Calculations on AgMo<sub>3</sub> (space group Cmmm, orthorhombic) with vdW-DF-cx yield a volume of the conventional unit cell (Z = 2) of 126.5 Å³.

Calculations on L12 TiPd3 (space group Pm-3m) with DFT-r2SCAN yield a unit cell volume (4 atoms) of 59.00 Å³ and a volume per atom of 14.75 Å³.

Calculations on Nb<sub>8</sub>RaO<sub>14</sub> (space group Pbam, orthorhombic) with DFT-r2SCAN yield a unit-cell volume of 579.6 Å³ and a number of atoms in the cell of 46.

Calculations on PbPtMgLi (space group F-43m, cubic) with DFT-r2SCAN yield a volume of the unit cell (Z = 4) of 286.1 Å³.

With r²SCAN+rVV10, we obtain for Ba<sub>5</sub>Sb<sub>2</sub> (space group C2/c, monoclinic) a unit cell volume (28 atoms) of 1326 Å³.

Calculations on OsTi<sub>2</sub> (space group P-3m1, trigonal) with DFT-r2SCAN yield a volume of the unit cell of 91.74 Å³ and a number of atoms in the cell of 6.

With DFT-r2SCAN, we obtain for fluorite-type PtSn2 (space group Fm-3m) a conventional cell volume of 273.0 Å³ and a number of formula units Z of 4.

Calculations on B<sub>4</sub>N<sub>2</sub>PSb (space group Cm, monoclinic) with rev-vdW-DF2 yield a cell volume of 183.1 Å³ and a number of formula units Z of 2.

With DFT-r2SCAN, we obtain for Ti2CuAg3 (space group P-6m2) a cell volume V (Z = 1) of 95.82 Å³.

With HSE12, we obtain for Au<sub>2</sub>Mo<sub>3</sub> (space group I4/mmm, tetragonal) a conventional cell volume of 164.0 Å³ and a number of atoms in the cell of 10.

Calculations on LaNiSiN (space group P4/nmm) with DFT-PBEsol yield a unit-cell volume of 119.2 Å³ and a number of atoms in the cell of 8.

Calculations on FeLaSi<sub>2</sub> (space group R-3m, rhombohedral) with DFT-r2SCAN yield a cell volume V (hexagonal axes, 12 atoms) of 223.8 Å³.

Calculations on ZnAgBa (space group P-6m2, hexagonal) with DFT-r2SCAN yield a unit cell volume of 86.97 Å³ and a number of formula units Z of 1.

With DFT-r2SCAN, we obtain for CaSi<sub>6</sub>N<sub>8</sub> (space group Imm2, orthorhombic) a unit cell volume (30 atoms) of 351.0 Å³.

Calculations on MoWO<sub>6</sub> (space group Pmn2<sub>1</sub>, orthorhombic) with BEEF-vdW yield a volume of the unit cell of 228.8 Å³, a number of atoms in the cell of 16 and a volume per atom of 14.30 Å³.

With vdW-DF3-opt1, we obtain for TaTi (space group P4/nmm, tetragonal) a volume of the unit cell of 68.53 Å³ and a number of formula units Z of 2.

With r²SCAN+rVV10, we obtain for Ni<sub>2</sub>CuTa<sub>4</sub> (space group Cmmm, orthorhombic) a volume of the unit cell of 204.4 Å³ and a number of formula units Z of 2.

Calculations on C<sub>4</sub>H<sub>12</sub>F<sub>2</sub>CuN<sub>20</sub> (space group P4nc, tetragonal) with HSE06+D3(BJ) yield a volume of the conventional unit cell of 706.6 Å³ and a number of formula units Z of 2.

With r²SCAN+SOC, we obtain for AuSr<sub>6</sub>Ba<sub>2</sub> (space group Fm-3m, cubic) a volume of the unit cell of 1933 Å³, a number of formula units Z of 4 and a volume per atom of 53.70 Å³.

Calculations on SnMg<sub>4</sub>Te<sub>5</sub> (space group Immm, orthorhombic) with DFT-r2SCAN yield a unit-cell volume (Z = 2) of 553.5 Å³ and a volume per atom of 27.67 Å³.

With DFT-PBEsol, we obtain for α-Ta2C (space group P-3m1) a unit cell volume (Z = 1) of 40.83 Å³.

Calculations on grattarolaite (Fe<sub>3</sub>O<sub>7</sub>P) (space group R3m, rhombohedral) with r²SCAN+U yield a unit cell volume (hexagonal axes) of 383.8 Å³ and a number of atoms in the cell of 33.

Calculations on Mg2Ag5 (space group C2/m) with DFT-PBE yield a cell volume (Z = 2) of 252.6 Å³.

With r²SCAN+rVV10, we obtain for Mo<sub>3</sub>ZrTe<sub>6</sub>I<sub>2</sub> (space group P6<sub>3</sub>/mmc, hexagonal) a volume of the unit cell of 650.9 Å³ and a number of formula units Z of 2.